DFT results

* Bi2PdSr3 [Pnma, #62]: r²SCAN+rVV10 energy above hull 0.0 meV/atom, cohesive energy 3.57 eV/atom, density 6.60 g/cm³, formation energy with spin-orbit coupling -0.990 eV/atom